First-principles data

Pb3SnTe4 (#123), holes in the valence band
functional: HSE06 with spin–orbit coupling
maximum PF/τ at 300 K: 30 ×10¹⁰ W/(m K² s)
maximum PF/τ at 600 K: 68 ×10¹⁰ W/(m K² s)
maximum PF/τ at 900 K: 100 ×10¹⁰ W/(m K² s)